(10-10)-oriented La2Si3O9 surface (P6_3/m), terminated by 2 O, with 2 O and 2 La beneath, from the bulk band edges / HSE06 hybrid DFT / surface electron affinity 1.54 eV
Ba2Si (dibarium silicide) (Pnma), (1 0 1) facet, Ba-terminated, with BaSi beneath, from the bulk band edges / r2SCAN meta-GGA / surface electron affinity 1.72 eV
(1 1 0)-oriented SnGe2Se2Te surface (Cmc2_1), 5.7 Å thick / r2SCAN meta-GGA / surface electron affinity 3.53 eV
Pb2Bi2S5, 2D form, bilayer, parallel stacking, S over Bi / TASK / electron affinity 4.62 eV
(11-20)-oriented CaZn2Bi2 surface (P-3m1), 9.1 Å thick / vdW-DF3-opt2 / surface electron affinity 3.61 eV
orthorhombic SiSe2 (Ibam), (100) surface, ending in Se over Si, from the bulk band edges / HSE06 hybrid DFT / surface electron affinity 3.59 eV
(1 1 0)-oriented AgZn2AlS4 surface (I-42m), S-terminated, with 2 Zn beneath, from the bulk band edges / HSE06 hybrid DFT / surface electron affinity 3.82 eV
(1 1 3)-oriented Ag2CdSiTe2Se2 surface (Fmm2), Te-terminated, with Si beneath, from the bulk band edges / HSE06 hybrid DFT / surface electron affinity 4.37 eV
SrLaO2(O2) (Cm), (1 1 0) facet, O-terminated, with O and Sr beneath, from the bulk band edges / r2SCAN meta-GGA / surface electron affinity 4.65 eV
Tl2SnAs2S6 (P-3), (10-11) surface, ending in S over Tl, from the bulk band edges / HSE06 hybrid DFT / surface electron affinity 4.50 eV
(1 0 0)-oriented perovskite dysprosium ferrite surface, terminated by 2 O, with Dy beneath, from the bulk band edges / r²SCAN+U (remark: 4f levels left out) / surface electron affinity 3.58 eV
(1 1 -1)-oriented Ag2SiTe3 surface (Cc), Ag-terminated, with Ag and Te beneath, from the bulk band edges / HSE06 hybrid DFT / surface electron affinity 4.32 eV
(0 1 0)-oriented alpha-silver difluoride surface, F-terminated, with Ag beneath, from the bulk band edges / r2SCAN meta-GGA / surface electron affinity 7.09 eV
CaO4Cl2 (Ccce), 2D form, 2 layers thick / HSE06+D3 / surface electron affinity 0.89 eV
(01-18)-oriented ordered Mg0.5Cd0.5Se surface (R3m), MgCdSe2-terminated, with MgCdSe2 beneath, from the bulk band edges / r²SCAN+rVV10 / surface electron affinity 4.30 eV
(1 1 0)-oriented Cd2HgSSe2 surface (Cmc2_1), 12.8 Å thick / r²SCAN+D3(BJ)-ATM / surface electron affinity 4.47 eV